First-principles data

LiMgPaS4 (Imma) by r²SCAN => mean Bader basin volume (Li) 4.0 Å³, mean Bader basin volume (Mg) 5.8 Å³, mean Bader basin volume (Pa) 18.6 Å³, mean Bader basin volume (S) 32.8 Å³
CoGeF6 (R-3), at 300 kelvin by r²SCAN+U => cubic forces at classical thermal displacements percent of harmonic 17, four phonon percent of heat carrying phonons scattering 13, tunnelling percent of conductivity 5
NiAg3Al6 (Pnnm) by r²SCAN => unscreened plasma energy of free electrons 5.03 eV, least unscreened plasma energy over polarisations 4.23 eV, lowest plasmon 14.87 eV, plasmonic quality −ε1/ε2 at 633 nm 0.24, sunlight absorbed by an opaque piece 33 %, daylight through a 10 nm film 14 %
P21/c NdS2(100) on P4/nmm NdSF(001) by r²SCAN+rVV10 with HSE06 band edges (remark: 4f levels left out) => valence offset (film less substrate) 0.856 eV, conduction offset (film less substrate) -0.181 eV
InAlBi2 (Pmmn), with the lattice vectors of InAlSb2 by GGA-PBEsol => density of states within about 0.2 eV of the Fermi level 0.395 states/eV per atom
Ce3(BO3)2Cl3 (P6_3/m) by r²SCAN+U => other spins edge below the valence band top 2.16 eV, other spins edge above the conduction band bottom 0.81 eV
La3TiN4 (Pmn2_1) by r²SCAN => states at the Fermi level 0.20 per eV per atom
LuPS4 (P21/c), (110) surface, ending in S over 2 S, from the bulk band edges by HSE => surface electron affinity 3.95 eV
MgPt5 (Cmmm) by HSE (remark: without LO-TO splitting) => top optical phonon 293 cm-1
TaTiW2 (Pm-3m) by EAM (force field) => bulk modulus 217 GPa
Ba6Ge2NF (Fm-3m) by r²SCAN+rVV10 => theoretical band gap 0.00 eV
CuTa2O6 (P-1), (100) surface, 14.6 Å film by r²SCAN+rVV10 (remark: not the ground state) => net moment 0.11 μB/atom
Ba2PuHfN4 (P4mm) by r²SCAN => site moments (Pu) 3.38 μB
Co3IrIn8 (P422) by MACE-MPA-0 (machine-learned potential) => volume 19.4 Å³/atom
Sr2ZrPbO6 (P21/c) by SevenNet-0 (machine-learned potential) => shear modulus (Hill average) 61.42 GPa, Young's modulus (Hill average) 158.2 GPa, highest zone-centre vibration of the computed cell 663.0 cm⁻¹, energy of mixing from SrZrO3 and SrPbO3 in the Pnma structure 10.39 meV/atom, Poisson's ratio (Hill average) 0.288, longitudinal speed of sound in a polycrystal 5.684 km/s
Ca3AlP3 (P-1) by r²SCAN+rVV10 => energy above hull 108 meV/atom, cohesive energy 4.18 eV/atom, density 2.28 g/cm³
Mg2RhGa (P6_3/mmc) by r²SCAN => field gradient Vzz (Mg) -0.64 ×10²¹ V/m², field gradient's asymmetry (Mg) 0.00, quadrupole coupling size (Mg) 3.08 MHz, highest NQR line (Mg) 0.925 MHz, field gradient Vzz (Rh) -2.73 ×10²¹ V/m², field gradient's asymmetry (Rh) 0.00
Y6PtTe5 (C2/m) by r²SCAN+rVV10 => elastic constant (C11) 97.4 GPa, elastic constant (C12) 27.0 GPa, elastic constant (C13) 34.8 GPa, elastic constant (C22) 99.1 GPa, elastic constant (C23) 35.5 GPa, elastic constant (C33) 86.8 GPa
AgCu (P4/mmm) by HISS+SOC => density of states within about 0.2 eV of the Fermi level 0.210 states/eV per atom, mean Fermi velocity 13.09 10⁵ m/s, shear modulus (Hill average) 36.86 GPa, Young's modulus (Hill average) 98.79 GPa, elastic constant C11 182.3 GPa, elastic constant C12 50.85 GPa
KHSi2O5 (Pnma) by r²SCAN => bulk modulus 38 GPa
Sc6TeO12 (R-3) by MS2 => theoretical band gap 4.23 eV
LaPdGe3 (P2/m) by r²SCAN => resistivity times mean free path along worst axis 53.7 ×10⁻¹⁶ Ω m²
Ba3In2Te6 (C2/c) by HSE => theoretical least direct gap 2.10 eV, theoretical band gap with spin-orbit coupling 1.87 eV, theoretical least direct gap with spin-orbit coupling 1.87 eV
Ba2IrF8 (C2/m), recoil-free γ-ray resonance absorption by iridium-193 by r²SCAN => isomer shift against Ir metal (Ir) -1.78 mm/s
Ba2Ca6Pt (Fm-3m) by r²SCAN => states at the Fermi level 0.75 per eV per atom
ScTiAl6 (P4/mmm), Ga incorporated on the Al sublattice (Ga_Al) (next to 8 Al, 2 Sc and 2 Ti), site fraction 1/24 by PET-OMAD-S (machine-learned potential) => substitution energy -0.10 eV
Ni5Mn3 (I4/mmm) by LDA => density of states within about 0.2 eV of the Fermi level 1.073 states/eV per atom, spin polarisation near the Fermi level 16.45 %, largest spin moment on one atom 3.273 μB
SNF3 (Pnma), 6 GPa by HSE06+D3 => longest distance from N to its first shell of neighbours 1.397 Å
PtGaF6 (P-1) by r²SCAN => energy above hull 54 meV/atom, cohesive energy 3.80 eV/atom, density 6.38 g/cm³, formation energy with spin-orbit coupling -2.083 eV/atom
BaAu2ZnSn (I-4m2) by r²SCAN => nearest neighbours (Au–Sn) 2.73 Å, nearest neighbours (Au–Zn) 2.73 Å, nearest neighbours (Ba–Au) 3.58 Å
BiScTeO6 (P-31c) by r²SCAN => elastic constant (C11) 260 GPa, elastic constant (C12) 121 GPa, elastic constant (C13) 95.2 GPa, elastic constant (C33) 158 GPa, elastic constant (C44) 73.0 GPa, elastic constant (C15) 19.3 GPa
Zr2N2Se (P6_3/mmc) by r²SCAN + SOC (remark: The undoped crystal's own electrons and holes change the coefficient by 10 μV/K or more up to 10¹⁸ per cm³ at 600 K and up to 10¹⁹ at 900 K, and the second set's often at heavier doping and lower temperature too. Those values hang on the gap, and on giving electrons and holes the same relaxation time. r2SCAN usually makes a gap too narrow) => undoped Seebeck coefficient (a, 300 K) -359 μV/K, undoped Seebeck coefficient (a, 600 K) -217 μV/K, undoped Seebeck coefficient (a, 900 K) -165 μV/K, undoped Seebeck coefficient (c, 300 K) 409 μV/K